First-principles data

| Compound | Space group | Method | Result |
|---|---|---|---|
| TlScIn₂Cl₆ | R-3 | r2SCAN+rVV10 | unit cell volume (hexagonal axes, Z = 3) 877.2 Å³ |
| Mg₃Ag | P6₃/mmc | r2SCAN | unit cell volume (Z = 2) 158.5 Å³ |
| Co₂Pd₂PtMn₄ | C2/m | PBEsol | unit cell volume 234.5 Å³; number of formula units Z 2 |
| TlAu3S2 | R-3m | r2SCAN+rVV10 | unit cell volume (hexagonal axes, 18 atoms) 491.0 Å³; volume per atom 27.28 Å³ |
| NiPtF₆ | P-31c | PBE | unit cell volume 195.8 Å³; number of formula units Z 2; volume per atom 12.24 Å³ |
| K₂TlCo₈Te₈ | P4/mmm | r2SCAN | unit cell volume 495.5 Å³; number of formula units Z 1; volume per atom 26.08 Å³ |
| SrCaGe | F-43m | r2SCAN | unit cell volume (12 atoms) 409.1 Å³; volume per atom 34.09 Å³ |
| Al3P2As | P-3m1 | GFN1-xTB (tight binding) | unit cell volume (Z = 1) 101.9 Å³ |